Compound & Symmetry & System & Theory & Result \\
\hline
RhMn$_{0.75}$Al$_{0.25}$ & Pm$\bar{3}$m, #221 & random solid solution & r²SCAN & average sphere-integrated spin moment magnitude per Rh atom 0.13 μ_B; average sphere-integrated spin moment magnitude per Mn atom 3.90 μ_B \\
Fe$_{0.5}$Ni$_{1.5}$B & I4/mcm, #140 & random solid solution & r²SCAN & average sphere-integrated spin moment magnitude per Fe atom 2.49 μ_B; average sphere-integrated spin moment magnitude per Ni atom 0.20 μ_B \\
Cr$_{3}$Ge$_{0.5}$Ir$_{0.5}$ & Pm$\bar{3}$n, #223 & random solid solution & r²SCAN & average sphere-integrated spin moment magnitude per Cr atom 2.41 μ_B \\
Sr2Ru0.467Rh0.533O4 & I4/mmm & random alloy & r²SCAN & average sphere-integrated spin moment magnitude per Rh atom 0.26 μ_B; average sphere-integrated spin moment magnitude per Ru atom 1.36 μ_B; average sphere-integrated spin moment magnitude per O atom 0.09 μ_B \\